Simulation summary

| Compound | Space group | Method | Volume of the conventional unit cell [Å³] | Number of atoms in the cell | Volume per atom [Å³] |
|---|---|---|---|---|---|
| ZrTa2C3 | Immm | DFT (PBE) | 140.7 | 12 | 11.73 |